- P63/mmc Cr2AlC(0001) on I4/m Ga2Te5(121): r2SCAN+rVV10 with HSE06 band edges (remark: this method failed a lab check: a barrier's change between two metals on one substrate) electron barrier 0.75 eV, hole barrier 0.75 eV
- hafnium tritelluride (001)/monoclinic gallium oxide (100) contact: r2SCAN+rVV10 with HSE06 band edges (remark: this method failed a lab check: a barrier's change between two metals on one substrate) electron barrier 1.12 eV, hole barrier 3.04 eV
- Cmcm FeAl6(001) on P63/mmc WSe2(0001): r2SCAN+rVV10 with HSE06 band edges (remark: this method failed a lab check: a barrier's change between two metals on one substrate) electron barrier 0.532 eV, hole barrier 0.884 eV
- diplatinum silicide (112)/yttrium platinum antimonide (110) contact: r2SCAN+rVV10 with HSE06 band edges (remark: this method failed a lab check: a barrier's change between two metals on one substrate) electron barrier 0.681 eV, hole barrier -0.0384 eV
- Fm-3m NbC(100) on F-43m BeTe(100), fit 2: r2SCAN+rVV10 with HSE06 band edges (remark: this method failed a lab check: a barrier's change between two metals on one substrate) electron barrier 1.83 eV, hole barrier 0.557 eV
- NbNi3/gallium antimonide (110): r2SCAN with HSE06 band edges (remark: this method failed its lab check) electron barrier 0.26 eV, hole barrier 0.28 eV
- nickel monoaluminide (110)/KNdS2(10-14) contact: r2SCAN+rVV10 with HSE06 band edges (remark: this method failed a lab check: a barrier's change between two metals on one substrate; 4f levels left out) electron barrier 1.01 eV, hole barrier 2.07 eV
- Hf5Ge3/germanium(111): r2SCAN with HSE06 band edges electron barrier 0.489 eV, hole barrier 0.163 eV
- Yb3Ge5/zinc telluride (110): r2SCAN with HSE06 band edges (remark: this method failed a lab check: a barrier's change between two contacts on one III–V crystal; this method failed a lab check: a barrier's change between two nitrides or other such compounds on Si or Ge) electron barrier 1.35 eV, hole barrier 0.606 eV
- Ca2In/gallium nitride (10-10): r2SCAN with HSE06 band edges (remark: this method failed its lab check) electron barrier 1.24 eV, hole barrier 1.91 eV
- Sb2Te(0001)/hexaindium heptasulfide (100) contact: r2SCAN+rVV10 with HSE06 band edges (remark: this method failed a lab check: a barrier's change between two metals on one substrate) electron barrier 0.340 eV, hole barrier 0.365 eV
- ZrOs/silicon(111): r2SCAN with HSE06 band edges (remark: this method failed its lab check) electron barrier 0.29 eV, hole barrier 0.83 eV
- hafnium disilicide (010)/aluminum nitride (11-20) contact: r2SCAN+rVV10 with HSE06 band edges (remark: this method failed a lab check: a barrier's change between two metals on one substrate) electron barrier 2.18 eV, hole barrier 3.46 eV
- Ta2GaC(0001)/lithium bromide (100) contact: r2SCAN+rVV10 with HSE06 band edges (remark: this method failed a lab check: a barrier's change between two metals on one substrate) electron barrier 1.96 eV, hole barrier 4.17 eV
- CoPt(001)/SiGe(110) contact: r2SCAN+rVV10 with HSE06 band edges (remark: this method failed a lab check: a barrier's change between two metals on one substrate) electron barrier 0.775 eV, hole barrier 0.233 eV
- iridium oxide (100)/La2TiO5(001) contact: r2SCAN+rVV10 with HSE06 band edges (remark: this method failed a lab check: a barrier's change between two metals on one substrate) electron barrier 2.74 eV, hole barrier 2.35 eV
- Fm-3m Pt(100) on Pnma GeS(100): r2SCAN+rVV10 with HSE06 band edges (remark: this method failed a lab check: a barrier's change between two metals on one substrate) electron barrier 0.728 eV, hole barrier 0.961 eV
- Zr3Cu4Si2/gallium phosphide (001): r2SCAN with HSE06 band edges (remark: this method failed its lab check) electron barrier 0.98 eV, hole barrier 1.26 eV
- NbNi3/O-terminated diamond(111): r2SCAN with HSE06 band edges (remark: this method failed its lab check) electron barrier 3.42 eV, hole barrier 1.87 eV
- niobium phosphide (001)/iron disulfide (100) contact: r2SCAN+rVV10 with HSE06 band edges (remark: this method failed a lab check: a barrier's change between two metals on one substrate) electron barrier 0.41 eV, hole barrier 1.83 eV
- R-3m PtCoO2(0001) on Fddd Sc2S3(001): r2SCAN+rVV10 with HSE06 band edges (remark: this method failed a lab check: a barrier's change between two metals on one substrate) electron barrier 0.305 eV, hole barrier 1.63 eV
- titanium disilicide (010) (Cmcm)/tetragonal hafnium oxide (001) contact: r2SCAN+rVV10 with HSE06 band edges (remark: this method failed a lab check: a barrier's change between two metals on one substrate) electron barrier 1.10 eV, hole barrier 5.20 eV
- Pb(111) on CaWO4(001) (scheelite structure): r2SCAN+rVV10 with HSE06 band edges electron barrier 1.09 eV
- single-layer tin disulfide/AuIn2(111): r2SCAN+rVV10 with HSE06 band edges (remark: this method failed a lab check: a barrier's change between two contacts, against spectra) electron barrier 0.206 eV, hole barrier 2.26 eV